At the r2SCAN shifted to the HSE06 gap level, Fr2NaAsF6 in Fm-3m shows an onset of direct absorption at 10 per μm of 6.08 eV, a direct absorption at 589 nm of 0.00 per μm and an efficiency of an ideal solar cell 0.5 μm thick by direct absorption of 0.0 %.

At the r2SCAN with HSE06 band edges level, N substituting for O in La$_{3}$O$_{6}$Y in Ia$\bar{3}$, #206 (in the growth that favours it most) shows a formation energy with Fermi level at valence band top (charge +3) of -2.14 eV, a formation energy with Fermi level at valence band top (charge +2) of -1.16 eV, a formation energy with Fermi level at valence band top (charge 0) of 1.85 eV and a formation energy with Fermi level at valence band top (charge -1) of 4.03 eV.